Calculations on AlSe (space group P63mc, hexagonal) with r2SCAN + SOC yield a valence-band spin splitting Δv of 0.00 meV and an energy separation of the spin-split conduction bands of 0.00 meV. Calculations on CaBi2O5 (space group Pbca, orthorhombic) with r2SCAN + SOC yield a valence-band spin splitting Δv of 0.00 meV, a k-linear spin-splitting coefficient of the valence band of 0.00 eV Å, an energy separation of the spin-split conduction bands of 0.00 meV and a coefficient α of the linear-in-k spin splitting in the conduction band of 0.00 eV Å. With r2SCAN + SOC, we obtain for C12H14Cl2N2Zn (space group C2/c) a valence-band spin splitting Δv of 0.00 meV, a k-linear spin-splitting coefficient of the valence band of 0.00 eV Å, an energy separation of the spin-split conduction bands of 0.00 meV and a coefficient α of the linear-in-k spin splitting in the conduction band of 0.00 eV Å. With r2SCAN + SOC, we obtain for YAg2IO6 (space group R-3, rhombohedral) a valence-band spin splitting Δv of 0.00 meV, a k-linear spin-splitting coefficient of the valence band of 0.00 eV Å, an energy separation of the spin-split conduction bands of 0.00 meV and a coefficient α of the linear-in-k spin splitting in the conduction band of 0.00 eV Å. With r2SCAN + SOC, we obtain for RbK2CdCl5 (space group Immm) a valence-band spin splitting Δv of 0.00 meV, a k-linear spin-splitting coefficient of the valence band of 0.00 eV Å, an energy separation of the spin-split conduction bands of 0.00 meV and a coefficient α of the linear-in-k spin splitting in the conduction band of 0.00 eV Å. Calculations on C18H12O4S4 (space group P-1) with r2SCAN + SOC yield a valence-band spin splitting Δv of 0.00 meV, a k-linear spin-splitting coefficient of the valence band of 0.00 eV Å, an energy separation of the spin-split conduction bands of 0.00 meV and a coefficient α of the linear-in-k spin splitting in the conduction band of 0.00 eV Å. With r2SCAN + SOC, we obtain for CsK3In2Cl6 (space group C2/m) a valence-band spin splitting Δv of 0.00 meV, a k-linear spin-splitting coefficient of the valence band of 0.00 eV Å, an energy separation of the spin-split conduction bands of 0.00 meV and a coefficient α of the linear-in-k spin splitting in the conduction band of 0.00 eV Å.